Computed values

BaSrB2F10 in Imm2, #44
functional: DFT (LDA)
remark: doubtful: it includes the strain energy of another functional's geometry
alloy formation enthalpy from the Amm2 parent compounds BaBF5 and SrBF5: 2.052 meV/atom